r²SCAN predicts that Fr2AsOF5 in #107 has a ratio of bulk to shear moduli (K/G) of 3.05, a longitudinal speed of sound of 2.18 km/s, a shear wave velocity of 1.04 km/s, a vm of 1.17 km/s, a Debye temperature of 125 K and a κph,min of 0.30 W/(m·K).
r²SCAN predicts that BaSr2LaPd in #123 (remark: metallic, and in good metals electrons carry most of the heat) has a ratio of bulk to shear moduli (K/G) of 1.96, a longitudinal speed of sound of 3.07 km/s, a shear wave velocity of 1.69 km/s, a vm of 1.88 km/s, a Debye temperature of 158 K and a κph,min of 0.29 W/(m·K).
r²SCAN predicts that Ba2CaLa in #99 (remark: metallic, and in good metals electrons carry most of the heat) has a ratio of bulk to shear moduli (K/G) of 1.38, a longitudinal speed of sound of 2.53 km/s, a shear wave velocity of 1.54 km/s, a vm of 1.70 km/s, a Debye temperature of 134 K and a κph,min of 0.22 W/(m·K).
r²SCAN gives Ce(SeO3)2 in P21/c a ratio of bulk to shear moduli (K/G) of 1.65, a longitudinal speed of sound of 4.02 km/s, a shear wave velocity of 2.33 km/s, a vm of 2.58 km/s, a Debye temperature of 313 K and a κph,min of 0.80 W/(m·K).
r²SCAN gives Ba6PtAg in #163 (remark: metallic, and in good metals electrons carry most of the heat) a ratio of bulk to shear moduli (K/G) of 1.97, a longitudinal speed of sound of 2.20 km/s, a shear wave velocity of 1.21 km/s, a vm of 1.35 km/s, a Debye temperature of 107 K and a κph,min of 0.18 W/(m·K).
r²SCAN gives YMnAl11 in #12 (remark: metallic, and in good metals electrons carry most of the heat) a ratio of bulk to shear moduli (K/G) of 1.86, a longitudinal speed of sound of 6.63 km/s, a shear wave velocity of 3.71 km/s, a vm of 4.13 km/s, a Debye temperature of 481 K and a κph,min of 1.2 W/(m·K).
r²SCAN gives AgNiSnS4 in #74 (remark: metallic, and in good metals electrons carry most of the heat) a ratio of bulk to shear moduli (K/G) of 3.68, a longitudinal speed of sound of 4.67 km/s, a shear wave velocity of 2.09 km/s, a vm of 2.36 km/s, a Debye temperature of 259 K and a κph,min of 0.67 W/(m·K).
r²SCAN gives Nb6InAl in Pm-3 (remark: metallic, and in good metals electrons carry most of the heat) a ratio of bulk to shear moduli (K/G) of 4.36, a longitudinal speed of sound of 5.15 km/s, a shear wave velocity of 2.16 km/s, a vm of 2.44 km/s, a Debye temperature of 277 K and a κph,min of 0.77 W/(m·K).
r²SCAN predicts that Y6C2Se2S in #12 (remark: metallic, and in good metals electrons carry most of the heat) has a ratio of bulk to shear moduli (K/G) of 1.46, a longitudinal speed of sound of 5.69 km/s, a shear wave velocity of 3.41 km/s, a vm of 3.77 km/s, a Debye temperature of 400 K and a κph,min of 0.88 W/(m·K).
r2SCAN+rVV10 gives (H6IO6)(HSO4) in #2 a ratio of bulk to shear moduli (K/G) of 1.62, a longitudinal speed of sound of 3.13 km/s, a shear wave velocity of 1.82 km/s, a vm of 2.02 km/s, a Debye temperature of 281 K and a κph,min of 0.82 W/(m·K).
r²SCAN gives CrMnRh4Al2 in #123 (remark: metallic, and in good metals electrons carry most of the heat) a ratio of bulk to shear moduli (K/G) of 2.00, a longitudinal speed of sound of 6.20 km/s, a shear wave velocity of 3.40 km/s, a vm of 3.79 km/s, a Debye temperature of 473 K and a κph,min of 1.3 W/(m·K).
r²SCAN gives MgGe2O5 in #2 a ratio of bulk to shear moduli (K/G) of 1.72, a longitudinal speed of sound of 7.38 km/s, a shear wave velocity of 4.22 km/s, a vm of 4.69 km/s, a Debye temperature of 646 K and a κph,min of 1.9 W/(m·K).
r²SCAN predicts that NbFe2Ni8 in #12 (remark: metallic, and in good metals electrons carry most of the heat) has a ratio of bulk to shear moduli (K/G) of 2.42, a longitudinal speed of sound of 5.97 km/s, a shear wave velocity of 3.08 km/s, a vm of 3.45 km/s, a Debye temperature of 456 K and a κph,min of 1.3 W/(m·K).
r²SCAN gives BaSc2(P2O7)2 in P-1 a ratio of bulk to shear moduli (K/G) of 1.24, a longitudinal speed of sound of 5.59 km/s, a shear wave velocity of 3.48 km/s, a vm of 3.84 km/s, a Debye temperature of 469 K and a κph,min of 1.2 W/(m·K).
r²SCAN predicts that Pd2PtAu in R-3m (remark: metallic, and in good metals electrons carry most of the heat) has a ratio of bulk to shear moduli (K/G) of 3.88, a longitudinal speed of sound of 4.01 km/s, a shear wave velocity of 1.76 km/s, a vm of 1.98 km/s, a Debye temperature of 236 K and a κph,min of 0.67 W/(m·K).
r2SCAN+U predicts that PbCoHBP2O9 in #2 has a ratio of bulk to shear moduli (K/G) of 1.86, a longitudinal speed of sound of 5.03 km/s, a shear wave velocity of 2.81 km/s, a vm of 3.13 km/s, a Debye temperature of 415 K and a κph,min of 1.2 W/(m·K).
r2SCAN+rVV10 gives C7H8N6O2S in #2 a ratio of bulk to shear moduli (K/G) of 2.32, a longitudinal speed of sound of 3.97 km/s, a shear wave velocity of 2.08 km/s, a vm of 2.33 km/s, a Debye temperature of 323 K and a κph,min of 0.98 W/(m·K).
r2SCAN+rVV10 predicts that AlSb2Se2Cl4 in #2 has a ratio of bulk to shear moduli (K/G) of 2.40, a longitudinal speed of sound of 2.45 km/s, a shear wave velocity of 1.27 km/s, a vm of 1.42 km/s, a Debye temperature of 137 K and a κph,min of 0.29 W/(m·K).
r²SCAN gives AgMgRhF6 in #163 a ratio of bulk to shear moduli (K/G) of 3.19, a longitudinal speed of sound of 4.17 km/s, a shear wave velocity of 1.96 km/s, a vm of 2.21 km/s, a Debye temperature of 273 K and a κph,min of 0.78 W/(m·K).
r2SCAN+rVV10 predicts that Ba4CuInS6 in #14 has a ratio of bulk to shear moduli (K/G) of 1.65, a longitudinal speed of sound of 3.90 km/s, a shear wave velocity of 2.26 km/s, a vm of 2.50 km/s, a Debye temperature of 247 K and a κph,min of 0.51 W/(m·K).
r²SCAN gives Ba2Ag3AuZn4 in #115 (remark: metallic, and in good metals electrons carry most of the heat) a ratio of bulk to shear moduli (K/G) of 3.82, a longitudinal speed of sound of 3.10 km/s, a shear wave velocity of 1.37 km/s, a vm of 1.54 km/s, a Debye temperature of 161 K and a κph,min of 0.40 W/(m·K).
r²SCAN gives hexagonal K2SiF6 in P63mc a ratio of bulk to shear moduli (K/G) of 1.91, a longitudinal speed of sound of 4.18 km/s, a shear wave velocity of 2.32 km/s, a vm of 2.58 km/s, a Debye temperature of 321 K and a κph,min of 0.85 W/(m·K).
r²SCAN predicts that ScRuRhSb in #216 (remark: metallic, and in good metals electrons carry most of the heat) has a ratio of bulk to shear moduli (K/G) of 2.97, a longitudinal speed of sound of 5.26 km/s, a shear wave velocity of 2.53 km/s, a vm of 2.85 km/s, a Debye temperature of 334 K and a κph,min of 0.89 W/(m·K).
r2SCAN+rVV10 gives AgSnSbSe3 in #11 a ratio of bulk to shear moduli (K/G) of 1.89, a longitudinal speed of sound of 2.80 km/s, a shear wave velocity of 1.56 km/s, a vm of 1.74 km/s, a Debye temperature of 175 K and a κph,min of 0.38 W/(m·K).
r²SCAN gives Hf2AuSb3 in #115 (remark: metallic, and in good metals electrons carry most of the heat) a ratio of bulk to shear moduli (K/G) of 2.41, a longitudinal speed of sound of 3.84 km/s, a shear wave velocity of 1.99 km/s, a vm of 2.22 km/s, a Debye temperature of 234 K and a κph,min of 0.54 W/(m·K).
r²SCAN predicts that TiMnCo in #74 (remark: metallic, and in good metals electrons carry most of the heat) has a ratio of bulk to shear moduli (K/G) of 1.43, a longitudinal speed of sound of 6.13 km/s, a shear wave velocity of 3.69 km/s, a vm of 4.08 km/s, a Debye temperature of 509 K and a κph,min of 1.3 W/(m·K).
r²SCAN gives Sr2Zn2Si in C2/m (remark: metallic, and in good metals electrons carry most of the heat) a ratio of bulk to shear moduli (K/G) of 1.55, a longitudinal speed of sound of 4.20 km/s, a shear wave velocity of 2.47 km/s, a vm of 2.74 km/s, a Debye temperature of 273 K and a κph,min of 0.57 W/(m·K).
r²SCAN predicts that SrIr2Al9 in #141 (remark: metallic, and in good metals electrons carry most of the heat) has a ratio of bulk to shear moduli (K/G) of 2.01, a longitudinal speed of sound of 5.67 km/s, a shear wave velocity of 3.10 km/s, a vm of 3.46 km/s, a Debye temperature of 402 K and a κph,min of 1.0 W/(m·K).
r2SCAN+U predicts that potassium tetrafluoromanganate(III) (KMnF4) in #14 has a ratio of bulk to shear moduli (K/G) of 2.54, a longitudinal speed of sound of 4.44 km/s, a shear wave velocity of 2.25 km/s, a vm of 2.53 km/s, a Debye temperature of 310 K and a κph,min of 0.85 W/(m·K).
r²SCAN gives In3Ga4Sn2 in P-1 (remark: metallic, and in good metals electrons carry most of the heat) a ratio of bulk to shear moduli (K/G) of 6.28, a longitudinal speed of sound of 2.91 km/s, a shear wave velocity of 1.05 km/s, a vm of 1.20 km/s, a Debye temperature of 123 K and a κph,min of 0.34 W/(m·K).
r2SCAN+rVV10 gives Hg3(SO4)2(OH)2·H2O in #15 a ratio of bulk to shear moduli (K/G) of 2.89, a longitudinal speed of sound of 3.42 km/s, a shear wave velocity of 1.67 km/s, a vm of 1.87 km/s, a Debye temperature of 250 K and a κph,min of 0.75 W/(m·K).
r²SCAN gives TbCoGa5 in #123 (remark: metallic, and in good metals electrons carry most of the heat) a ratio of bulk to shear moduli (K/G) of 1.56, a longitudinal speed of sound of 4.77 km/s, a shear wave velocity of 2.81 km/s, a vm of 3.11 km/s, a Debye temperature of 361 K and a κph,min of 0.88 W/(m·K).